Calculated properties

Compound & Space group & Case & Functional & Result \\
\hline
cubic HfFeIrAl & F-43m & at 300 K & DFT (r2SCAN) & cutoff frequency for 50% of the phonon heat transport in 100 nm grains 95 cm-1; cutoff frequency for 90% of the phonon heat transport in 100 nm grains 174 cm-1 \\
monoclinic BiTeSe & C2/m & at 300 K & r2SCAN+rVV10 & cutoff frequency for 50% of the phonon heat transport in 100 nm grains 31 cm-1; cutoff frequency for 90% of the phonon heat transport in 100 nm grains 78 cm-1 \\
HfNI & R-3m & at 600 K & r2SCAN+rVV10 & cutoff frequency for 50% of the phonon heat transport in 100 nm grains 76 cm-1; cutoff frequency for 90% of the phonon heat transport in 100 nm grains 133 cm-1 \\
orthorhombic BaSnSi2O6 & Cmcm & at 300 K & DFT (r2SCAN) & cutoff frequency for 50% of the phonon heat transport in 100 nm grains 71 cm-1; cutoff frequency for 90% of the phonon heat transport in 100 nm grains 456 cm-1 \\
trigonal BiRhTiO6 & P312 & at 600 K & DFT (r2SCAN) & cutoff frequency for 50% of the phonon heat transport in 100 nm grains 70 cm-1; cutoff frequency for 90% of the phonon heat transport in 100 nm grains 187 cm-1 \\
triclinic K2Pd(SO4)2 & P-1 & at 300 K & DFT (r2SCAN) & cutoff frequency for 90% of the phonon heat transport in 100 nm grains 307 cm-1 \\
orthorhombic La3NS3 & Pnma & at 600 K & DFT (r2SCAN) & cutoff frequency for 50% of the phonon heat transport in 100 nm grains 55 cm-1; cutoff frequency for 90% of the phonon heat transport in 100 nm grains 163 cm-1 \\
olivine Mn2GeO4 & - & at 300 K & r2SCAN+U & cutoff frequency for 50% of the phonon heat transport in 100 nm grains 72 cm-1; cutoff frequency for 90% of the phonon heat transport in 100 nm grains 176 cm-1 \\
triclinic V7S8 & P-1 & at 600 K & DFT (r2SCAN) & cutoff frequency for 50% of the phonon heat transport in 100 nm grains 83 cm-1; cutoff frequency for 90% of the phonon heat transport in 100 nm grains 163 cm-1 \\
monoclinic KBe2B3O7 & C2/c & at 300 K & DFT (r2SCAN) & cutoff frequency for 50% of the phonon heat transport in 100 nm grains 106 cm-1; cutoff frequency for 90% of the phonon heat transport in 100 nm grains 511 cm-1 \\
trigonal CaPtIrO6 & P-31c & at 600 K & DFT (r2SCAN) & cutoff frequency for 50% of the phonon heat transport in 100 nm grains 92 cm-1; cutoff frequency for 90% of the phonon heat transport in 100 nm grains 170 cm-1 \\
rhombohedral MgCd4S5 & R3m & at 300 K & r2SCAN+rVV10 & cutoff frequency for 50% of the phonon heat transport in 100 nm grains 53 cm-1; cutoff frequency for 90% of the phonon heat transport in 100 nm grains 141 cm-1 \\
orthorhombic La2CuInS5 & Pnma & at 300 K & DFT (r2SCAN) & cutoff frequency for 50% of the phonon heat transport in 100 nm grains 47 cm-1; cutoff frequency for 90% of the phonon heat transport in 100 nm grains 138 cm-1 \\
orthorhombic MgTe2O5 & Pbcn & at 300 K & DFT (r2SCAN) & cutoff frequency for 50% of the phonon heat transport in 100 nm grains 54 cm-1; cutoff frequency for 90% of the phonon heat transport in 100 nm grains 233 cm-1 \\
tetragonal EuHBr & P4/nmm & at 300 K & DFT (r2SCAN) & cutoff frequency for 50% of the phonon heat transport in 100 nm grains 72 cm-1; cutoff frequency for 90% of the phonon heat transport in 100 nm grains 109 cm-1 \\
tetragonal Ca2Sb & I4/mmm & at 300 K & r2SCAN+rVV10 & cutoff frequency for 50% of the phonon heat transport in 100 nm grains 76 cm-1; cutoff frequency for 90% of the phonon heat transport in 100 nm grains 182 cm-1 \\